When Ni4Cu3 (I4/mmm) (-0.75% (001) biaxial strain) is calculated with PBEsol+DMFT, the γ is 61.593 mJ/(mol K²).
When Sb-alloyed Ag9In4 (Sb site fraction 3/16 on the In sublattice) is calculated with r2SCAN meta-GGA, the volumetric change from elements to compound is -5.75 %, the formation enthalpy is -0.0204 eV/atom and the E_hull (compound itself excluded from the hull) is 0.044 eV/atom.